1. NdPt3B2 (P6/mmm): DFT-r2SCAN conventional cell volume 86.58 Å³, number of atoms in the cell 6
2. ReSi2N4 (R3m): DFT-r2SCAN conventional cell volume (hexagonal axes) 223.0 Å³, number of formula units Z 3, volume per atom 10.62 Å³
3. ScPdAs (F-43m): DFT-r2SCAN conventional cell volume (Z = 4) 227.4 Å³
4. Sc8Ru5Si3 (Pm-3m): DFT-r2SCAN conventional cell volume (16 atoms) 267.8 Å³, volume per atom 16.74 Å³
5. Ni4MgIn5Sn2 (P-42m): DFT-PBEsol conventional cell volume 229.5 Å³, number of formula units Z 1, volume per atom 19.12 Å³
6. Na2Ga2Se3Te (C2): DFT-r2SCAN conventional cell volume (16 atoms) 449.0 Å³
7. BeZn4SSe4 (R3m): r2SCAN+rVV10 conventional cell volume (hexagonal axes, Z = 3) 622.5 Å³
8. WMoS4 (P-6m2): DFT (LDA) conventional cell volume 102.0 Å³, number of formula units Z 1
9. Ba2MgF6 (I4/mmm): DFT-r2SCAN conventional cell volume 266.6 Å³, number of atoms in the cell 18, volume per atom 14.81 Å³
10. red bronze KMo3O9 (C2/m): DFT-r2SCAN conventional cell volume (52 atoms) 714.5 Å³
11. WMoN2 (P-6m2): DFT-PBEsol conventional cell volume 79.12 Å³, number of atoms in the cell 8, volume per atom 9.890 Å³
12. LaVO4 (I41/a): DFT-PBEsol conventional cell volume (Z = 4) 316.4 Å³, volume per atom 13.18 Å³